DFT results

## LiPN2 in I-42d
r²SCAN results
calculated minimum vertical band gap: 5.263 eV

## NiZrS2 in P3m1
HSE results
calculated direct band gap: 1.02 eV

## Pt4Ag4Hg in I4/mmm
linear response in PBEsol results
electron-phonon coupling strength: 0.13

## Cu2ZnGeTe4 in I-42m
optB88-vdW results
calculated band gap: 0.00 eV